At the r²SCAN+rVV10 level, NiIrTe4 in P2/m shows a plasma frequency of 3.65 eV, a rms Fermi velocity of 6.16 ×10⁵ m/s, a resistivity times mean free path of 24.2 ×10⁻¹⁶ Ω m², a lowest plasma frequency of 2.64 eV, a highest plasma frequency of 4.16 eV and a resistivity times mean free path along best axis of 19.1 ×10⁻¹⁶ Ω m².
According to PET-OMat-S (machine-learned potential), YIrRh2C in P4/mmm has a lowest optical phonon at the zone centre (negative if imaginary) of 102.8 cm⁻¹.
At the r²SCAN level, orthorhombic BaF2 in Pnma shows an electron Frohlich coupling of 5.15, an electron polaron binding of 222 meV, an electron polaron mass of 3.3 m_e, a hole Frohlich coupling of 12.6 and a mean longitudinal polar phonon of 40 meV.
At the r²SCAN level, K4Cu2Te2S in I-42m shows a density of 3.38 g/cm³, an energy above competing phases of 163 meV/atom and a cohesive energy of 2.85 eV/atom.
At the r²SCAN level, Zr6NbAu5 in Cmmm shows a width of hyperbolic range of 0.00 eV and a mean interband ε2 from 800 to 2500 nm of 43.
According to HSE, chlorine incorporated on the oxygen sublattice in karrooite (magnesium dititanate) (site 8f at 0 0.05 0.11) (remark: further charges may be stable) has a transition level above valence band (+1/0) of 4.03 eV and a transition level below conduction band (+1/0) of 0.45 eV.
At the r²SCAN+U level, Li2MnP2O7 in P21/c shows an energy above hull of 0.0 meV/atom and a density of 3.03 g/cm³.
According to PET-OMat-S (machine-learned potential), Hf2SnGeO8 in Cmm2 has a lowest optical phonon at the zone centre (negative if imaginary) of 88.37 cm⁻¹, a mean lattice thermal conductivity at 300 K of 10.49 W/(m K) and a mean lattice thermal conductivity at 300 K with a single isotope of each element of 10.59 W/(m K).
At the HSE level, the (130) surface of AgSnO(PO4) in C2/c (terminated by 2 O, with 2 O and O beneath, from the bulk band edges) shows a surface ionization energy of 7.46 eV.
At the r²SCAN with spin–orbit coupling level, BaYAgSe3 in Cmcm shows a undoped carriers of each sign (900 K) of 4.3e+15 per cm³.
According to r²SCAN, CaLa2PtO6 in P21/c has a bulk modulus of 151 GPa.
According to r²SCAN+rVV10, Ba4SbPO in I4mm has an energy above hull of 2 meV/atom, a cohesive energy of 4.35 eV/atom, a density of 5.01 g/cm³ and a formation energy with spin-orbit coupling of -1.767 eV/atom.
At the r²SCAN+rVV10 level, Cu6TaVTe8 in P-4m2 shows an electron mass (in the ab plane) of 1.5 m_e and an electron mass (along c) of 1.3 m_e.
At the r²SCAN level, LaPd4Bi in F-43m shows a wavelength (dip in reflectance) of 570 nm and a reflectance (dip in reflectance) of 49 %.
According to PBE0, magnesium incorporated on the silicon sublattice next to magnesium incorporated on the silicon sublattice in α-quartz silica in P3221 (remark: Mg_Si–Mg_Si can rearrange into a lower defect) has a transition level above valence band (0/-1) of 3.42 eV and a transition level above valence band (-1/-2) of 4.59 eV.
At the r²SCAN+D3(BJ) level, Zr2SeTe3 in P-3m1 shows a density of states within about 0.4 eV of the Fermi level of 0.217 states/eV per atom.
According to r²SCAN, CaMg2Au2Al2 in R-3m has a width of hyperbolic range of 0.00 eV and a mean interband ε2 from 800 to 2500 nm of 26.
According to r²SCAN, Cu2AuGa2 in C2/m has an electrons per atom (filled shells, Ga 4p) of 2.4 and a band centre from the Fermi level (filled shells, Ga 4p) of -3.96 eV.
According to r²SCAN, MgTi4GaN2 in P-6m2 has a field gradient Vzz (Mg) of -1.80 ×10²¹ V/m², a field gradient's asymmetry (Mg) of 0.00, a quadrupole coupling size (Mg) of 8.65 MHz, a highest NQR line (Mg) of 2.60 MHz, a field gradient Vzz (Ga) of -15.1 ×10²¹ V/m² and a field gradient's asymmetry (Ga) of 0.00.
According to r²SCAN, SrCa in P4/nmm has an absorption of a small sphere in water (400 to 700 nm) of 80 μm²/μm³ and an absorption of a small sphere in water (700 to 1350 nm) of 6.8 μm²/μm³.
At the r²SCAN level, LuTa3O9 in P21/m shows a mean electronic permittivity of 4.91.
At the PBEsol with spin–orbit coupling level, HfRuPtZn in F-43m shows a phonon energy below which half of the resistivity at 77 K lies of 11 meV.
At the r²SCAN+rVV10 shifted to the HSE06 gap level, Ag2ScInSe4 in I-4 shows a refractive index at long wavelengths of 2.56, an electronic permittivity of 6.57, a refractive index at 589 nm of 2.88, a birefringence at long wavelengths of 0.005, a birefringence at 589 nm of 0.056 and an onset of direct absorption at 1 per μm of 2.29 eV.
According to r²SCAN+U, MgMo2O2(PO4)2 in P1 has a field gradient Vzz (Mg) of 1.95 ×10²¹ V/m², a field gradient's asymmetry (Mg) of 0.80, a quadrupole coupling size (Mg) of 9.40 MHz and a highest NQR line (Mg) of 2.57 MHz.